Simulation summary

Task: estimate the MACE-MPA-0 (machine-learned potential) result for Ag2 In1 O4 Ti1 [C2/m] (remark: not the ground state).
Answer: cell volume (16 atoms) 224.2 Å³